Computed values

Formula & Space group & Method & Result \\
\hline
CaMgNiH4 & P213 & r2SCAN & elastic constant (C11) 92.6 GPa; elastic constant (C12) 29.9 GPa; elastic constant (C44) 33.4 GPa \\
As$_2$K$_2$PtSe$_6$ & P$\bar{3}$, no. 147 & r²SCAN+rVV10 & quadrupole coupling size (As) 120 MHz; highest NQR line (As) 60.1 MHz; field gradient Vzz (Se) -38.5 ×10²¹ V/m²; field gradient's asymmetry (Se) 0.66 \\
Bi$_4$InSe$_7$ & P$\bar{3}$m1, no. 164 & PBEsol + spin-orbit coupling & highest phonon energy 21 meV \\
V5Al2 & C2/m & r2SCAN & elastic constant (C44) 113 GPa; elastic constant (C55) 78.9 GPa; elastic constant (C66) 110 GPa; elastic constant (C15) 4.5 GPa; elastic constant (C25) 6.5 GPa; elastic constant (C35) -9.0 GPa \\